DFT results

At the SevenNet-l3i5 (machine-learned potential) level, Ti3MoCo8 (space group P-4m2) shows a volume of the unit cell (Z = 1) of 146.8 Å³.

At the PBEsol level, Fe6MnPdPt2 (space group P4mm) shows a volume of the unit cell (10 atoms) of 123.2 Å³.